First-principles data

* monoclinic FePbAg2F8 [P2/m, No. 10]: r2SCAN+U magnetic moment 0.33 μB/atom